Computed values

compound	space group	functional	result
SiO<sub>2</sub>	I4/mmm	non-SCC DFTB (tight binding)	unit-cell volume (Z = 8) 400.4 Å³
Zn<sub>4</sub>TeSe<sub>2</sub>S	I-42m	hybrid DFT (HSE06)	unit cell volume 378.2 Å³; number of formula units Z 2
RbPbCl<sub>3</sub>	P4/mbm	r2SCAN+rVV10	unit-cell volume 333.2 Å³; number of atoms in the cell 10
alpha-Mg<sub>3</sub>Sb<sub>2</sub>	-	DFT-LDA	conventional cell volume 126.6 Å³; number of atoms in the cell 5
MgCd<sub>2</sub>Zn<sub>3</sub>O<sub>6</sub>	P31m	SevenNet-0 (machine-learned potential)	volume of the unit cell 165.8 Å³; number of formula units Z 1
Na<sub>2</sub>ZrSeO<sub>6</sub>	R-3	DFT (PBEsol)	unit cell volume (hexagonal axes, 30 atoms) 333.1 Å³
CaBaSn<sub>2</sub>O<sub>6</sub>	P4/mmm	MS2	unit cell volume 135.4 Å³; number of atoms in the cell 10; volume per atom 13.54 Å³
hcp Ca	-	MEAM (force field)	unit cell volume (2 atoms) 87.02 Å³
Y<sub>8</sub>CAs<sub>3</sub>Te<sub>4</sub>	R-3m	r2SCAN+rVV10	unit cell volume (hexagonal axes, 48 atoms) 1228 Å³
AgClF	Pmmn	r2SCAN+rVV10	unit-cell volume (6 atoms) 122.1 Å³
MoNiCu	P-6m2	DFT (r2SCAN)	unit cell volume (3 atoms) 37.09 Å³
Ac3CoO6	Cmc21	r2SCAN+U	cell volume V (40 atoms) 696.8 Å³
Li3POSe3	Cm	DFT (PBEsol)	cell volume 304.0 Å³; number of atoms in the cell 16; volume per atom 19.00 Å³
Pa2GeO6	P-1	DFT (r2SCAN)	unit cell volume (Z = 4) 512.6 Å³
Ru3Ir	Imm2	DFT (PBE)	unit cell volume (8 atoms) 111.4 Å³
GaS	Fm-3m	PBE+D3(BJ)	cell volume V 140.6 Å³; number of atoms in the cell 8; volume per atom 17.58 Å³
Mg<sub>3</sub>Cd<sub>5</sub>Zn<sub>2</sub>S<sub>6</sub>Se<sub>4</sub>	P1	PET-OMat-S (machine-learned potential)	volume of the unit cell 505.9 Å³; number of atoms in the cell 20
cubic LaScO<sub>3</sub>	-	SevenNet-l3i5 (machine-learned potential)	conventional cell volume (5 atoms) 67.74 Å³
CdZn<sub>2</sub>STe<sub>2</sub>	Imm2	PET-OMAD-S (machine-learned potential)	cell volume V (12 atoms) 321.2 Å³
FeSe	P6<sub>3</sub>mc	rev-vdW-DF2	unit cell volume (Z = 2) 64.65 Å³
Cs<sub>4</sub>BaU<sub>3</sub>S<sub>12</sub>	Im-3m	r2SCAN+rVV10	volume of the unit cell 1209 Å³; number of atoms in the cell 40; volume per atom 30.23 Å³
B<sub>2</sub>Br<sub>3</sub>I<sub>3</sub>	Pm	MACE-MPA-0+D3(BJ) (machine-learned potential)	conventional cell volume (8 atoms) 296.5 Å³
VRuCoPt	Pmmm	PET-OMat-S (machine-learned potential)	volume of the conventional unit cell (Z = 1) 52.60 Å³; volume per atom 13.15 Å³
La6AuN	R-3	DFT (r2SCAN)	volume of the unit cell (hexagonal axes, 24 atoms) 787.7 Å³
YSc<sub>4</sub>In<sub>3</sub>N<sub>8</sub>	Pm	DFT (PBEsol)	volume of the unit cell 194.0 Å³; number of formula units Z 1
RbBa<sub>3</sub>Si<sub>4</sub>	Pmmn	r2SCAN+rVV10	cell volume V (Z = 2) 508.6 Å³
TaNb7Ru	Imm2	DFT (r2SCAN)	unit-cell volume 313.1 Å³; number of atoms in the cell 18
C<sub>12</sub>H<sub>13</sub>ClN<sub>2</sub>O<sub>4</sub>	P2<sub>1</sub>	r2SCAN+rVV10	unit cell volume 619.5 Å³; number of atoms in the cell 64
Tb(SeO<sub>3</sub>)I	Pnma	r2SCAN+rVV10	conventional cell volume 491.0 Å³; number of formula units Z 4
Ba<sub>2</sub>RhO<sub>4</sub>	I4<sub>1</sub>/acd	DFT (r2SCAN)	unit-cell volume (56 atoms) 855.7 Å³; volume per atom 15.28 Å³
Ga<sub>6</sub>N<sub>5</sub>As	P31m	GFN1-xTB (tight binding)	volume of the conventional unit cell (Z = 1) 172.1 Å³; volume per atom 14.34 Å³
BaSrZr2O6	I4mm	r2SCAN+rVV10	unit cell volume 289.4 Å³; number of formula units Z 2; volume per atom 14.47 Å³